CrY₂O₅ [Pnma] | r2SCAN+U | unit cell volume (Z = 4): 419.2 Å³
IrNb [Pmma] | DFT-PBEsol | unit cell volume (Z = 2): 62.59 Å³ | volume per atom: 15.65 Å³
Sn₂Ga₄CoLa₂ [I4/mmm] | DFT-r2SCAN | unit cell volume: 387.7 Å³ | number of atoms in the cell: 18
h-ScN [P6₃/mmc] | DFT-PBEsol | unit cell volume (Z = 2): 52.80 Å³